Simulation summary

Compound & Space group & Method & Result \\
\hline
PdFe$_2$Ti$_3$ & P4/mmm & PBEsol & unit cell volume (Z = 1) 79.85 Å³ \\
PbSnSi$_2$ & R3m & LDA & cell volume (hexagonal axes, 24 atoms) 665.3 Å³ \\
Cd$_3$PbSe$_2$Te$_2$ & Cm & PET-OMAD-S (machine-learned potential) & cell volume V 511.9 Å³; number of atoms in the cell 16 \\
Al$_4$CoFe$_3$Mn$_4$ & I4mm & N12 & volume of the unit cell (24 atoms) 271.1 Å³ \\
PdLaGe$_2$Si & I4mm & PBEsol & conventional cell volume (10 atoms) 190.8 Å³ \\
GaZnIr$_2$ & Fm$\bar{3}$m & PBEsol & cell volume V (Z = 4) 215.9 Å³ \\
In$_4$NSbAs$_2$ & Pmm2 & HSE06 & unit cell volume 207.0 Å³; number of atoms in the cell 8 \\
rock-salt SnSe & Fm-3m & PBEsol & cell volume V 210.4 Å³; number of formula units Z 4 \\
PdCoSi$_2$ & Pmc2$_1$ & PBE & conventional cell volume (Z = 2) 106.6 Å³ \\
Al$_5$As$_4$P & I$\bar{4}$ & r2SCAN+rVV10 & conventional cell volume 444.6 Å³; number of formula units Z 2; volume per atom 22.23 Å³ \\
InPd$_2$ & Pnma & r2SCAN+SOC & volume of the unit cell (12 atoms) 198.1 Å³ \\
Sn$_7$In$_9$PTe$_{15}$ & R$\bar{3}$m & r2SCAN+rVV10 & cell volume V (hexagonal axes, Z = 3) 2872 Å³ \\
TaV5Si2 & P-4m2 & MS1 & unit cell volume 108.1 Å³; number of atoms in the cell 8; volume per atom 13.52 Å³ \\
vacancy-ordered double perovskite ZrCs$_2$Cl$_6$ & - & r2SCAN & unit cell volume 1152 Å³; number of formula units Z 4 \\
Al$_4$O$_5$ & P$\bar{1}$ & r2SCAN & cell volume V (72 atoms) 714.2 Å³ \\
RuCu$_2$Ba$_2$O$_6$ & Cm & r2SCAN+U & conventional cell volume (22 atoms) 312.0 Å³ \\